{"compound": "La₂Co₂SnC", "space_group": "No. 71", "method": "DFT-r2SCAN", "resistivity times mean free path along worst axis [×10⁻¹⁶ Ω m²]": 30.0}
{"compound": "Ba3Bi2TeO9", "space_group": "P-3c1", "system": "electrons", "method": "HSE06 + SOC", "Seebeck coefficient at 900 K (doping 1e+18 per cm³) [μV/K]": -558, "Seebeck coefficient at 900 K (doping 1e+19 per cm³) [μV/K]": -361, "Seebeck coefficient at 900 K (doping 1e+20 per cm³) [μV/K]": -177, "Seebeck coefficient at 900 K (doping 1e+21 per cm³) [μV/K]": -61}
{"compound": "TiMn2Co6As6", "space_group": "R-3", "method": "BEEF-vdW", "net magnetic moment [μB/atom]": 0.52}
{"compound": "GaCrMoTe₄", "space_group": "No. 2", "method": "r2SCAN+rVV10", "volume [Å³/atom]": 26.1}
{"compound": "Ta₆VW", "space_group": "No. 65", "method": "DFT-r2SCAN", "mean Bader basin volume (Ta) [Å³]": 17.5, "mean Bader basin volume (V) [Å³]": 12.7, "mean Bader basin volume (W) [Å³]": 20.9}
{"compound": "Y₂MgZn₃", "space_group": "No. 164", "method": "DFT-r2SCAN", "shear modulus [GPa]": 36.5, "Young's modulus [GPa]": 92.1, "Poisson ratio": 0.26, "density [g/cm³]": 5.31, "hydrostatic bulk modulus [GPa]": 64.0, "universal anisotropy index": 0.42}
{"compound": "MnNi₂", "space_group": "No. 141", "system": "(116) surface", "method": "DFT-r2SCAN", "remark": "on (116), C next to Ni, O to Mn and Ni", "barrier to splitting adsorbed CO2 in r2SCAN [eV]": 0.63, "energy of CO2's fragments side by side in r2SCAN [eV]": -1.72}
{"compound": "double perovskite Sr₂NiWO₆", "space_group": "No. 87", "method": "r2SCAN+U", "mean Bader basin volume (Sr) [Å³]": 15.7, "mean Bader basin volume (Ni) [Å³]": 8.5, "mean Bader basin volume (W) [Å³]": 8.3, "mean Bader basin volume (O) [Å³]": 12.5}